Simulation summary

* SrAg2O2 in I41/amd: r²SCAN Fröhlich polaron constant α of conduction electrons 3.54, binding energy of the electron polaron 102 meV, hole polaron coupling constant (Froehlich alpha) 3.29, polaron binding energy E_p (holes) 96 meV, polaron effective mass m_p* (holes) 2.9 m0, mean LO phonon frequency ω_LO 27 meV
* GaCuSiSe4 in I-4: r²SCAN Fröhlich polaron constant α of conduction electrons 0.327, binding energy of the electron polaron 10 meV, e⁻ polaron eff. mass 0.24 m0, mean LO phonon frequency ω_LO 31 meV
* BaAlBO3F2 in P63/m: r²SCAN Fröhlich polaron constant α of conduction electrons 3.19, binding energy of the electron polaron 164 meV, e⁻ polaron eff. mass 0.90 m0, hole polaron coupling constant (Froehlich alpha) 12.9, mean LO phonon frequency ω_LO 49 meV
* B-V2O5: r²SCAN Fröhlich polaron constant α of conduction electrons 2.08, binding energy of the electron polaron 169 meV, hole polaron coupling constant (Froehlich alpha) 2.04, polaron binding energy E_p (holes) 171 meV
* CuLaOTe in P4/nmm: r²SCAN Fröhlich polaron constant α of conduction electrons 1.11, binding energy of the electron polaron 39 meV, e⁻ polaron eff. mass 0.57 m0, hole polaron coupling constant (Froehlich alpha) 1.32, polaron binding energy E_p (holes) 47 meV, polaron effective mass m_p* (holes) 0.79 m0
* BaGa2TeO6 in C2/c: r²SCAN Fröhlich polaron constant α of conduction electrons 4.83, binding energy of the electron polaron 305 meV, hole polaron coupling constant (Froehlich alpha) 6.27, mean LO phonon frequency ω_LO 57 meV
* ScKO2 in R-3m: r²SCAN Fröhlich polaron constant α of conduction electrons 2.70, binding energy of the electron polaron 200 meV, e⁻ polaron eff. mass 1.5 m0, hole polaron coupling constant (Froehlich alpha) 3.67, polaron binding energy E_p (holes) 272 meV, polaron effective mass m_p* (holes) 4.5 m0
* NbLi3O4 in P2/c: r²SCAN Fröhlich polaron constant α of conduction electrons 3.87, binding energy of the electron polaron 336 meV, e⁻ polaron eff. mass 4.8 m0, mean LO phonon frequency ω_LO 82 meV
* Sn2P2S6 in R-3: r2SCAN+rVV10 and r2SCAN Fröhlich polaron constant α of conduction electrons 2.87, binding energy of the electron polaron 61 meV, hole polaron coupling constant (Froehlich alpha) 2.23, polaron binding energy E_p (holes) 49 meV, polaron effective mass m_p* (holes) 1.1 m0, mean LO phonon frequency ω_LO 22 meV
* TaLaSr2O6 in P21/c: r²SCAN Fröhlich polaron constant α of conduction electrons 3.02, binding energy of the electron polaron 207 meV, e⁻ polaron eff. mass 1.7 m0, mean LO phonon frequency ω_LO 66 meV
* ordered Mg0.5Cd0.5GeAs2 in I-4: r2SCAN+rVV10 and r2SCAN Fröhlich polaron constant α of conduction electrons 0.073, binding energy of the electron polaron 2.2 meV, e⁻ polaron eff. mass 0.069 m0, hole polaron coupling constant (Froehlich alpha) 0.140, polaron binding energy E_p (holes) 4.3 meV, mean LO phonon frequency ω_LO 31 meV
* AlIrTiMg in F-43m: r²SCAN Fröhlich polaron constant α of conduction electrons 0.502, binding energy of the electron polaron 15 meV, e⁻ polaron eff. mass 0.94 m0, hole polaron coupling constant (Froehlich alpha) 0.527, polaron binding energy E_p (holes) 16 meV, polaron effective mass m_p* (holes) 1.1 m0
* RhBiSr3O6 in R-3c: r²SCAN Fröhlich polaron constant α of conduction electrons 5.58, hole polaron coupling constant (Froehlich alpha) 3.61, polaron binding energy E_p (holes) 183 meV, polaron effective mass m_p* (holes) 5.1 m0, mean LO phonon frequency ω_LO 48 meV
* ZnO in R3m: r²SCAN Fröhlich polaron constant α of conduction electrons 0.722, binding energy of the electron polaron 51 meV, e⁻ polaron eff. mass 0.22 m0, hole polaron coupling constant (Froehlich alpha) 2.03, polaron binding energy E_p (holes) 145 meV
* Sc2CF2 in P-3m1: r2SCAN+rVV10 and r2SCAN Fröhlich polaron constant α of conduction electrons 1.42, binding energy of the electron polaron 103 meV, e⁻ polaron eff. mass 0.88 m0, hole polaron coupling constant (Froehlich alpha) 2.51, polaron binding energy E_p (holes) 182 meV, polaron effective mass m_p* (holes) 3.8 m0
* In2Ca5Sb6 in Pbam: r2SCAN+rVV10 and r2SCAN Fröhlich polaron constant α of conduction electrons 0.377, binding energy of the electron polaron 8.2 meV, e⁻ polaron eff. mass 0.31 m0, hole polaron coupling constant (Froehlich alpha) 0.529, polaron binding energy E_p (holes) 11 meV, polaron effective mass m_p* (holes) 0.47 m0
* GaSr3N3 in P63/m: r²SCAN Fröhlich polaron constant α of conduction electrons 0.810, binding energy of the electron polaron 41 meV, e⁻ polaron eff. mass 0.27 m0, hole polaron coupling constant (Froehlich alpha) 2.29, polaron binding energy E_p (holes) 121 meV
* ZnMoO4 in C2/m: r²SCAN Fröhlich polaron constant α of conduction electrons 5.05, binding energy of the electron polaron 290 meV, mean LO phonon frequency ω_LO 54 meV
* BaSnSi3O9 in P-6c2: r²SCAN Fröhlich polaron constant α of conduction electrons 2.90, binding energy of the electron polaron 161 meV, e⁻ polaron eff. mass 0.94 m0, mean LO phonon frequency ω_LO 53 meV
* ordered SnSe0.5S0.5 in P21/m: r2SCAN+rVV10 and r2SCAN Fröhlich polaron constant α of conduction electrons 0.479, binding energy of the electron polaron 13 meV, e⁻ polaron eff. mass 0.31 m0, hole polaron coupling constant (Froehlich alpha) 0.565, polaron binding energy E_p (holes) 15 meV, polaron effective mass m_p* (holes) 0.40 m0
* Ba2GeP2 in P21/c: r2SCAN+rVV10 and r2SCAN Fröhlich polaron constant α of conduction electrons 0.804, binding energy of the electron polaron 20 meV, e⁻ polaron eff. mass 0.58 m0, hole polaron coupling constant (Froehlich alpha) 1.06, polaron binding energy E_p (holes) 27 meV, polaron effective mass m_p* (holes) 1.1 m0